Calculated properties

We ran r²SCAN on CaSc$_2$Ni [Pnma] and found that its cell volume V (Z = 4) is 377.0 Å³ and its volume per atom is 23.56 Å³.